{"formula": "Rb5AtCl4", "sg": "C2/m", "xc": "r²SCAN+rVV10", "shortest Rb–Cl distance [Å]": 3.24, "shortest Rb–At distance [Å]": 3.56}